Computed values

DFT-r2SCAN predicts that filled skutterudite Pt4LaGe12 has a volume of the conventional unit cell of 649.4 Å³ and a number of formula units Z of 2.
DFT-r2SCAN predicts that Cd5SeS4 [R3m, rhombohedral] has a cell volume V (hexagonal axes) of 780.0 Å³ and a number of atoms in the cell of 30.
rev-vdW-DF2 predicts that Y4C12P3 [P-3m1, trigonal] has a cell volume of 260.9 Å³ and a number of atoms in the cell of 19.
r2SCAN+rVV10 gives KCs3Sb2O5 [Cm, monoclinic] a cell volume of 553.5 Å³ and a number of formula units Z of 2.
DFT-HSE06 predicts that InAlPSb [Cc] has a conventional cell volume of 432.1 Å³ and a number of formula units Z of 4.
r2SCAN+rVV10 gives BaCd2Sb2 [P-3m1] a conventional cell volume of 160.6 Å³ and a number of atoms in the cell of 5.
DFT (LDA) predicts that ZnNa2SiTe4 [I-4, tetragonal] has a unit cell volume (16 atoms) of 492.6 Å³.
PBE+U gives FeCo2Rb5O6 [I-42d, tetragonal] a volume of the unit cell (Z = 4) of 1140 Å³.